Calculations on Ba2HgWO6 (C2/m) with r2SCAN yield a unit cell volume (20 atoms) of 301.8 Å³ and a volume per atom of 15.09 Å³.